Computed values

With r2SCAN+D3(BJ)-ATM, we obtain for LiBiTi2O6 (P4mm) (remark: without LO-TO splitting) a maximum zone-center phonon frequency (no LO-TO splitting) of 812 cm^-1.

Calculations on Bi2Au3La3SbH3 (R3, #146) with hybrid DFT (HSE06) (remark: without LO-TO splitting) yield a maximum zone-center phonon frequency (no LO-TO splitting) of 1419 cm^-1.